{"compound": "Li3MoO4", "space_group": "Pmmn", "method": "r2SCAN+U", "energy above hull [meV/atom]": 5, "density [g/cm³]": 3.67}